First-principles data

Sc4Cu5Ag [Amm2] by MACE-MPA-0 (machine-learned potential) → shear modulus (VRH average) 41.12 GPa, VRH-averaged elastic modulus E 106.7 GPa, highest zone-center phonon frequency of the computed cell 208.9 cm^-1, energy of mixing ΔE<sub>mix</sub> (reference states: Sc<sub>2</sub>Ag<sub>3</sub> and Sc<sub>2</sub>Cu<sub>3</sub>, both in space group I4/mmm) 19.12 meV/atom, VRH Poisson's ratio 0.297, longitudinal wave velocity of the polycrystalline aggregate 4.865 km/s
CuSeO3·2H2O [P212121] by r²SCAN+U → nearest-neighbour H–O distance 0.97 angstrom, nearest-neighbour Se–O distance 1.71 angstrom, nearest-neighbour Cu–O distance 1.96 angstrom
BaLaS<sub>2</sub> [#166] by r²SCAN+rVV10 → V<sub>zz</sub> at the Ba nucleus -4.84 ×10²¹ V/m², electric field gradient asymmetry η at the barium nucleus 0.00, absolute value of the nuclear quadrupole coupling constant of barium 27.6 MHz, position of the highest-frequency peak in the barium NQR spectrum 13.8 MHz, V<sub>zz</sub> at the La nucleus 2.68 ×10²¹ V/m², electric field gradient asymmetry η at the lanthanum nucleus 0.00
Cu<sub>2</sub>O(110)/InP(110) by r²SCAN+rVV10 → shortest interatomic distance across the interface 2.21 angstrom
NbMnCaSrO6 [I-4m2] by r²SCAN+SOC → orbital moment μ<sub>L</sub> of Mn for spins parallel to the c axis -0.026 Bohr magnetons
Li<sub>3</sub>SbO<sub>4</sub> [#139], on the lattice of Li3UO4 by GGA-PBEsol (remark: doubtful) → hole eff. mass (directional harmonic avg.) 1.899 mₑ
Li<sub>2</sub>Hg<sub>2</sub>O<sub>2</sub>(O<sub>2</sub>) [#2] by r²SCAN → volume 12.7 Å^3/atom
BaAu<sub>2</sub>GeSe<sub>4</sub> [#23] by r²SCAN+rVV10 → volume 27.5 Å^3/atom
Mg<sub>3</sub>Y<sub>6</sub>Cu<sub>2</sub>Ni [#65], -1% biaxial strain in the (010) plane by GGA-PBEsol → minimum optical phonon frequency ω<sub>min</sub> at the Γ point (imaginary modes negative) 62.39 cm^-1
Co<sub>8</sub>Mn<sub>3</sub>FeGa<sub>4</sub> [#221] by GGA-PBEsol → magnetization M 1.08 μB/atom
La<sub>2</sub>Ag<sub>2</sub>Al<sub>3</sub> [#12] by r²SCAN → volume 22.7 Å^3/atom
PbZnBP2O9 [P-1] by r²SCAN → net spin magnetisation including spin-orbit coupling 1.00 μB per formula unit
YFeNiSi<sub>2</sub> [#119] by r²SCAN → average partial charge on yttrium by Bader partitioning 1.73 e, average partial charge on iron by Bader partitioning -0.29 e, average partial charge on nickel by Bader partitioning -0.64 e, average partial charge on silicon by Bader partitioning -0.40 e
delafossite CuAlO2 [R-3m], (01-12) surface, ending in O over CuAl by r²SCAN → specific surface energy 1.09 J m-2
Ba<sub>3</sub>PtO<sub>4</sub> [#139], +1% biaxial strain in the (001) plane, other dimensions held by GGA-PBEsol → minimum optical phonon frequency ω<sub>min</sub> at the Γ point (imaginary modes negative) 27.11 cm^-1, average ε<sub>∞</sub> 5.622, polarization-averaged long-wavelength refractive index 2.371, optical birefringence (extraordinary minus ordinary) -0.239
FeGa [#166], ruthenium dopant on an iron site (Ru<sub>Fe</sub>) (site 1 of 3), 1 in 13 by r²SCAN+rVV10 (remark: doubtful: it includes the strain energy of another functional's geometry) → substitution energy 0.32 eV